First-principles data

Sn5SiO4(PO4)2 (Iba2) / r²SCAN+rVV10 / formation energy ΔEcp relative to the most competing phases: 36 meV atom⁻¹
Zr2TiNbSb2 (P-4m2) / r2SCAN / formation energy ΔEcp relative to the most competing phases: -11 meV atom⁻¹ / density of states at the Fermi level: 0.60 per eV per atom
Zr2Ta3B3N2 (Cmcm) / PBE / formation energy ΔEcp relative to the most competing phases: 16 meV atom⁻¹
Rb3NiO3 (Amm2) / r2SCAN / formation energy ΔEcp relative to the most competing phases: 45 meV atom⁻¹
K2BaCrCl6 (P-1) / r²SCAN+rVV10 / formation energy ΔEcp relative to the most competing phases: 39 meV atom⁻¹
CsAu3Te2 (P-3m1) / r²SCAN+rVV10 / formation energy ΔEcp relative to the most competing phases: 40 meV atom⁻¹
Ti4H3 (I4_1/amd) / r2SCAN / formation energy ΔEcp relative to the most competing phases: 34 meV atom⁻¹
LiMn2O4 (lithium manganese oxide) (Imma) / r²SCAN+U / formation energy ΔEcp relative to the most competing phases: -4 meV atom⁻¹
Ac2NiMnO6 (I4/m) / r²SCAN+U / formation energy ΔEcp relative to the most competing phases: -48 meV atom⁻¹
RbRuIO6 (Imma) / r2SCAN / formation energy ΔEcp relative to the most competing phases: 57 meV atom⁻¹
CsTlPo2 (I4/mcm) / r²SCAN+rVV10 / formation energy ΔEcp relative to the most competing phases: 48 meV atom⁻¹
U4BC3 (C2/m) / r2SCAN / formation energy ΔEcp relative to the most competing phases: 11 meV atom⁻¹ / density of states at the Fermi level: 0.98 per eV per atom